Calculated properties

r²SCAN predicts that tetragonal AgGe3La2Pt4 (P-4m2) has a volume of the conventional unit cell of 198.7 Å³, a number of formula units Z of 1 and a volume per atom of 19.87 Å³.

HSE predicts that rhombohedral F6InTl (R-3) has a volume of the conventional unit cell (hexagonal axes, Z = 3) of 397.9 Å³ and a volume per atom of 16.58 Å³.

rev-vdW-DF2 gives hexagonal B2NP (P-6m2) a volume of the unit cell of 49.42 Å³ and a number of atoms in the cell of 4.

MACE-MPA-0 (machine-learned potential) predicts that trigonal Mg6SeTe5 (P3m1) has a volume of the conventional unit cell of 395.6 Å³ and a number of atoms in the cell of 12.

r²SCAN gives tetragonal Ir5Pd (P4/mmm) a cell volume V of 86.38 Å³ and a number of formula units Z of 1.

vdW-DF-C09 predicts that rhombohedral ordered Sr0.5Ca0.5O (R-3m) has a unit cell volume (hexagonal axes) of 182.0 Å³ and a number of atoms in the cell of 12.

r²SCAN predicts that trigonal B9Pt2Ti4 (P3m1) has a unit cell volume (Z = 2) of 283.5 Å³ and a volume per atom of 9.450 Å³.

GGA-PBEsol predicts that Ti4SnGeO12 (C222) has a volume of the unit cell of 712.7 Å³ and a number of formula units Z of 2.

r²SCAN gives Li3Lu3Zn2Ag (P-62m) a unit-cell volume of 182.6 Å³, a number of atoms in the cell of 9 and a volume per atom of 20.29 Å³.

GGA-PBEsol gives rhombohedral GaInO3 (R-3c) a cell volume V (hexagonal axes, 30 atoms) of 323.5 Å³.

r2SCAN+rVV10 predicts that hexagonal KLiO2 (P6_3/mmc) has a unit-cell volume of 100.2 Å³ and a number of formula units Z of 2.

PET-OMAD-S (machine-learned potential) predicts that orthorhombic Al2InP2Sb (Imm2) has a volume of the unit cell (Z = 2) of 294.5 Å³.